First-principles data

Calculations on La2MgRh3P4 in P-4m2 with r2SCAN yield a 3p orbital population per P atom (occupied states) of 3.7 and a mean energy of the filled phosphorus 3p states measured from the Fermi level of -4.05 eV.
Calculations on AlCr5S8 in F-43m with r2SCAN yield a 3p orbital population per Al atom (occupied states) of 1.6, a 3d orbital population per Cr atom (occupied states) of 4.7, an occupied Cr 3d band center relative to the valence band maximum of -2.52 eV, a 3p orbital population per S atom (occupied states) of 4.7 and an occupied S 3p band center relative to the valence band maximum of -3.89 eV.
Calculations on Ir2ZrIn in I4/mmm with r2SCAN yield a 5p orbital population per In atom (occupied states) of 2.3 and a mean energy of the filled indium 5p states measured from the Fermi level of -3.93 eV.
With r2SCAN, we obtain for Y2AuSn3 in Fmmm a 5p orbital population per Sn atom (occupied states) of 3.0 and a mean energy of the filled tin 5p states measured from the Fermi level of -3.28 eV.
Calculations on Ti2Co2Pt in Cmcm with r2SCAN yield a 3d orbital population per Ti atom (occupied states) of 2.9, a mean energy of the filled titanium 3d states measured from the Fermi level of -2.32 eV, a 3d orbital population per Co atom (occupied states) of 7.8, a mean energy of the filled cobalt 3d states measured from the Fermi level of -2.17 eV, a 5d orbital population per Pt atom (occupied states) of 8.9 and a mean energy of the filled platinum 5d states measured from the Fermi level of -4.14 eV.
Calculations on RbBeCrTe3 in Cmcm with r²SCAN+rVV10 yield a 5p orbital population per Te atom (occupied states) of 4.5 and a mean energy of the filled tellurium 5p states measured from the Fermi level of -2.54 eV.
With r2SCAN, we obtain for LaMgAl3 in I-4m2 a 5d orbital population per La atom (occupied states) of 2.3, a mean energy of the filled lanthanum 5d states measured from the Fermi level of -2.15 eV, a 4f orbital population per La atom (occupied states) of 0.1, a mean energy of the filled lanthanum 4f states measured from the Fermi level of -1.55 eV, a 3p orbital population per Al atom (occupied states) of 2.4 and a mean energy of the filled aluminum 3p states measured from the Fermi level of -2.86 eV.
Calculations on C20H16Cd2N10O16 in P-1 with r²SCAN+rVV10 yield a 2p orbital population per N atom (occupied states) of 2.8, an occupied N 2p band center relative to the valence band maximum of -5.55 eV, a 1s orbital population per H atom (occupied states) of 0.6 and an occupied H 1s band center relative to the valence band maximum of -6.37 eV.
Calculations on Sc2Zn16Sn in R3m with r2SCAN yield a 5p orbital population per Sn atom (occupied states) of 4.0 and a mean energy of the filled tin 5p states measured from the Fermi level of -3.84 eV.
With r2SCAN, we obtain for KTlCa2F8 in Pmmm a 3p orbital population per K atom (occupied states) of 6.0, an occupied K 3p band center relative to the valence band maximum of -8.98 eV, a 6s orbital population per Tl atom (occupied states) of 0.7, an occupied Tl 6s band center relative to the valence band maximum of -5.35 eV, a 6p orbital population per Tl atom (occupied states) of 0.5 and an occupied Tl 6p band center relative to the valence band maximum of -3.38 eV.
Calculations on KLiSnF6 in P-31c with r2SCAN yield a 3p orbital population per K atom (occupied states) of 6.0, an occupied K 3p band center relative to the valence band maximum of -8.34 eV, a 5s orbital population per Sn atom (occupied states) of 0.5, an occupied Sn 5s band center relative to the valence band maximum of -4.65 eV, a 5p orbital population per Sn atom (occupied states) of 0.7 and an occupied Sn 5p band center relative to the valence band maximum of -2.43 eV.
Calculations on LaCeSi in I4/mmm with r2SCAN yield a 5d orbital population per La atom (occupied states) of 2.1, a mean energy of the filled lanthanum 5d states measured from the Fermi level of -1.47 eV, a 4f orbital population per La atom (occupied states) of 0.1, a mean energy of the filled lanthanum 4f states measured from the Fermi level of -1.12 eV, a 5d orbital population per Ce atom (occupied states) of 2.4 and a mean energy of the filled cerium 5d states measured from the Fermi level of -1.51 eV.
Calculations on BaCa2Au2 in Cmc21 with r2SCAN yield a 5p orbital population per Ba atom (occupied states) of 6.0, a mean energy of the filled barium 5p states measured from the Fermi level of -14.35 eV, a 5d orbital population per Au atom (occupied states) of 9.9 and a mean energy of the filled gold 5d states measured from the Fermi level of -4.75 eV.
Calculations on C14H26Cl4Hg2N2O4P2S2 in P-1 with r²SCAN+rVV10 yield a 3p orbital population per S atom (occupied states) of 4.5, an occupied S 3p band center relative to the valence band maximum of -2.72 eV, a 3p orbital population per Cl atom (occupied states) of 5.6 and an occupied Cl 3p band center relative to the valence band maximum of -2.15 eV.
Calculations on CuInHfSeS2 in Cmcm with r2SCAN yield a 3d orbital population per Cu atom (occupied states) of 9.7, an occupied Cu 3d band center relative to the valence band maximum of -2.62 eV, a 5s orbital population per In atom (occupied states) of 1.9, an occupied In 5s band center relative to the valence band maximum of -3.43 eV, a 5p orbital population per In atom (occupied states) of 0.9 and a 5d orbital population per Hf atom (occupied states) of 2.7.
With r²SCAN+rVV10, we obtain for Sc3SbTe3 in I4132 a 3d orbital population per Sc atom (occupied states) of 1.7, a mean energy of the filled scandium 3d states measured from the Fermi level of -2.59 eV, a 5s orbital population per Sb atom (occupied states) of 1.6, a mean energy of the filled antimony 5s states measured from the Fermi level of -9.47 eV, a 5p orbital population per Sb atom (occupied states) of 4.1 and a mean energy of the filled antimony 5p states measured from the Fermi level of -2.57 eV.
Calculations on Pu2RuPb in P4/mmm with r2SCAN yield a 6d orbital population per Pu atom (occupied states) of 2.3, a mean energy of the filled plutonium 6d states measured from the Fermi level of -2.26 eV, a 5f orbital population per Pu atom (occupied states) of 5.3, a mean energy of the filled plutonium 5f states measured from the Fermi level of -1.29 eV, a 4d orbital population per Ru atom (occupied states) of 7.2 and a mean energy of the filled ruthenium 4d states measured from the Fermi level of -2.34 eV.
Calculations on CeGdH2Br4 in P-6m2 with r²SCAN+rVV10 yield a 1s orbital population per H atom (occupied states) of 1.1, an occupied H 1s band center relative to the valence band maximum of -3.72 eV, a 4p orbital population per Br atom (occupied states) of 5.3 and an occupied Br 4p band center relative to the valence band maximum of -3.86 eV.
Calculations on Ba2CeMoO6 in I4/m with r²SCAN+U yield a 5p orbital population per Ba atom (occupied states) of 5.9, an occupied Ba 5p band center relative to the valence band maximum of -12.19 eV, a 5d orbital population per Ce atom (occupied states) of 1.5, an occupied Ce 5d band center relative to the valence band maximum of -3.84 eV, a 4f orbital population per Ce atom (occupied states) of 0.9 and an occupied Ce 4f band center relative to the valence band maximum of -2.47 eV.
With r2SCAN, we obtain for Pd9InAl2 in P4/mmm a 3p orbital population per Al atom (occupied states) of 1.9 and a mean energy of the filled aluminum 3p states measured from the Fermi level of -3.90 eV.
With r²SCAN+rVV10, we obtain for KTi3Bi5 in P6/mmm a 3p orbital population per K atom (occupied states) of 6.0, a mean energy of the filled potassium 3p states measured from the Fermi level of -15.43 eV, a 3d orbital population per Ti atom (occupied states) of 3.0, a mean energy of the filled titanium 3d states measured from the Fermi level of -1.28 eV, a 6s orbital population per Bi atom (occupied states) of 1.8 and a mean energy of the filled bismuth 6s states measured from the Fermi level of -10.90 eV.
With r²SCAN+rVV10, we obtain for RaSn2O2(OH)2 in P21/m a 1s orbital population per H atom (occupied states) of 0.3 and an occupied H 1s band center relative to the valence band maximum of -6.89 eV.
With r²SCAN+rVV10, we obtain for La3AuN in Cmcm a 5d orbital population per La atom (occupied states) of 2.0, a mean energy of the filled lanthanum 5d states measured from the Fermi level of -1.80 eV, a 4f orbital population per La atom (occupied states) of 0.2, a mean energy of the filled lanthanum 4f states measured from the Fermi level of -1.96 eV, a 5d orbital population per Au atom (occupied states) of 9.5 and a mean energy of the filled gold 5d states measured from the Fermi level of -4.87 eV.
Calculations on SrPd2Sb2 in P4/nmm with r2SCAN yield a 4d orbital population per Pd atom (occupied states) of 9.4, a mean energy of the filled palladium 4d states measured from the Fermi level of -3.28 eV, a 5s orbital population per Sb atom (occupied states) of 1.7, a mean energy of the filled antimony 5s states measured from the Fermi level of -9.60 eV, a 5p orbital population per Sb atom (occupied states) of 3.7 and a mean energy of the filled antimony 5p states measured from the Fermi level of -3.26 eV.
Calculations on Ba5Sb2O2 in C2/m with r²SCAN+rVV10 yield a 5p orbital population per Ba atom (occupied states) of 5.9, an occupied Ba 5p band center relative to the valence band maximum of -13.01 eV, a 5s orbital population per Sb atom (occupied states) of 1.8, an occupied Sb 5s band center relative to the valence band maximum of -7.54 eV, a 5p orbital population per Sb atom (occupied states) of 4.8 and an occupied Sb 5p band center relative to the valence band maximum of -0.70 eV.
With r2SCAN, we obtain for DyFe5P3 in Pnma a 5d orbital population per Dy atom (occupied states) of 2.6, a mean energy of the filled dysprosium 5d states measured from the Fermi level of -3.76 eV, a 3d orbital population per Fe atom (occupied states) of 6.8, a mean energy of the filled iron 3d states measured from the Fermi level of -3.03 eV, a 3p orbital population per P atom (occupied states) of 3.9 and a mean energy of the filled phosphorus 3p states measured from the Fermi level of -5.14 eV.
With r2SCAN, we obtain for LaScMgSn2 in I-4m2 a 5d orbital population per La atom (occupied states) of 2.1, a mean energy of the filled lanthanum 5d states measured from the Fermi level of -1.87 eV, a 4f orbital population per La atom (occupied states) of 0.1, a mean energy of the filled lanthanum 4f states measured from the Fermi level of -1.27 eV, a 3d orbital population per Sc atom (occupied states) of 1.9 and a mean energy of the filled scandium 3d states measured from the Fermi level of -1.42 eV.
Calculations on LaMgInSn in Pmmm with r2SCAN yield a 5p orbital population per In atom (occupied states) of 2.1, a mean energy of the filled indium 5p states measured from the Fermi level of -2.15 eV, a 5s orbital population per Sn atom (occupied states) of 1.4, a mean energy of the filled tin 5s states measured from the Fermi level of -7.17 eV, a 5p orbital population per Sn atom (occupied states) of 2.8 and a mean energy of the filled tin 5p states measured from the Fermi level of -2.22 eV.
With r2SCAN, we obtain for LaBePuN3 in P-1 a 5f orbital population per Pu atom (occupied states) of 4.9, an occupied Pu 5f band center relative to the valence band maximum of -1.18 eV, a 2p orbital population per N atom (occupied states) of 3.9 and an occupied N 2p band center relative to the valence band maximum of -2.73 eV.
With r²SCAN+U, we obtain for SnVSbO6 in P42nm a 5s orbital population per Sb atom (occupied states) of 0.7, an occupied Sb 5s band center relative to the valence band maximum of -9.72 eV, a 5p orbital population per Sb atom (occupied states) of 1.1, an occupied Sb 5p band center relative to the valence band maximum of -6.32 eV, a 2p orbital population per O atom (occupied states) of 5.0 and an occupied O 2p band center relative to the valence band maximum of -4.19 eV.
Calculations on C11H17NO9Zn in P1 with r²SCAN+rVV10 yield a 2p orbital population per N atom (occupied states) of 3.8, an occupied N 2p band center relative to the valence band maximum of -5.12 eV, a 1s orbital population per H atom (occupied states) of 0.5, an occupied H 1s band center relative to the valence band maximum of -5.86 eV, a 3d orbital population per Zn atom (occupied states) of 10 and an occupied Zn 3d band center relative to the valence band maximum of -3.76 eV.
With r2SCAN, we obtain for ScPaGe2O8 in I-4m2 a 4s orbital population per Ge atom (occupied states) of 0.6, an occupied Ge 4s band center relative to the valence band maximum of -6.65 eV, a 4p orbital population per Ge atom (occupied states) of 0.9, an occupied Ge 4p band center relative to the valence band maximum of -3.71 eV, a 2p orbital population per O atom (occupied states) of 4.9 and an occupied O 2p band center relative to the valence band maximum of -2.04 eV.